Calculated properties

- Ti4NbN2 (space group R-3m, rhombohedral): r²SCAN interband ε2 averaged over 800–2500 nm 41
- Cu2ReBr6 (space group P21/c, monoclinic): HSE calculated smallest valence-to-conduction band separation at the same k-point 1.82 eV, calculated Eg^SOC 1.70 eV
- ScSb2O4Cl (space group P4/mmm): GGA-PBEsol Debye temperature from elastic wave velocities 415.7 K
- AgCuCdSiSe4 (space group I-4, tetragonal), Sr_Ag defect: r²SCAN with HSE06 band edges (0/+) CTL above the VBM 1.36 eV, (0/+) CTL below the CBM 0.01 eV
- TaNb4S4 (space group I4/m, tetragonal), (130)-oriented surface: r²SCAN γ_surf 1.03 J/m^2
- SrCuSF (space group P4/nmm, tetragonal), (100)-oriented surface, d_slab = 13.6 Å: PET-MAD-S 1.6 (machine-learned potential) γ_surf 0.71 J/m^2
- NiCu2Zn2 (space group Cmmm, orthorhombic): r²SCAN ρλ along the worst axis 10.8 ×10⁻¹⁶ Ω m²
- ZnNiO2 (space group Pmmm, orthorhombic): GGA-PBEsol bulk modulus B0 204 GPa